{"formula": "SrCaSnPbO6", "sg": "I-4", "xc": "vdW-DF-cx", "unit cell volume [Å³]": 279.8, "number of formula units Z": 2}
{"formula": "monoclinic Cs₃InMgSn₃", "sg": "Pm", "xc": "DFT-r2SCAN", "unit cell volume (16 atoms) [Å³]": 747.0}
{"formula": "monoclinic As₂SSc₃", "sg": "C2/c", "xc": "DFT-r2SCAN", "unit cell volume [Å³]": 472.2, "number of formula units Z": 4}
{"formula": "rhombohedral As₂Ga₄InSb₃", "sg": "R3m", "xc": "PET-OMat-S (machine-learned potential)", "unit cell volume (hexagonal axes) [Å³]": 861.1, "number of formula units Z": 3, "volume per atom [Å³]": 28.70}
{"formula": "LiEu2ZnIn2", "sg": "P-6m2", "xc": "DFT-r2SCAN", "unit cell volume [Å³]": 157.2, "number of atoms in the cell": 6, "volume per atom [Å³]": 26.20}
{"formula": "monoclinic B₂Rb₂S₇", "sg": "C2/c", "xc": "r2SCAN+rVV10", "unit cell volume [Å³]": 1049, "number of atoms in the cell": 44}
{"formula": "hexagonal CdS", "xc": "DFT-PBE", "unit cell volume (4 atoms) [Å³]": 104.1, "volume per atom [Å³]": 26.04}
{"formula": "NaKCd2As2", "sg": "P4mm", "xc": "PET-OMAD-S (machine-learned potential)", "unit cell volume [Å³]": 151.8, "number of formula units Z": 1}
{"formula": "tetragonal CdO", "sg": "P4₂/mnm", "xc": "PBE+D3(BJ)", "unit cell volume [Å³]": 138.9, "number of atoms in the cell": 8}
{"formula": "rhombohedral Fe₃Ge₂", "sg": "R3̄m", "xc": "DFT-r2SCAN", "unit cell volume (hexagonal axes) [Å³]": 414.0, "number of formula units Z": 6}
{"formula": "orthorhombic CoMgO₂", "sg": "Pmmm", "xc": "PET-OMat-S (machine-learned potential)", "unit cell volume [Å³]": 39.03, "number of formula units Z": 1}
{"formula": "tetragonal CdN₂Si", "sg": "I4̄2d", "xc": "TPSS", "unit cell volume [Å³]": 191.3, "number of formula units Z": 4}